Calculated properties

rhombohedral ScGaSb2 in R-3m, #166 was studied in optB88-vdW, where its cell volume V (hexagonal axes, Z = 3) equals 305.4 Å³.

monoclinic La2IrAg in P2_1/m, #11 was studied in HISS, where its unit-cell volume (8 atoms) equals 218.6 Å³.

Within PET-OMat-S (machine-learned potential), rhombohedral Mn3InO6 in R3, #146 (remark: not the ground state) is found to have a unit cell volume (hexagonal axes, 30 atoms) of 340.6 Å³.

Within r²SCAN, Ag2SiAs2 in I-42d is found to have a unit cell volume (20 atoms) of 412.0 Å³.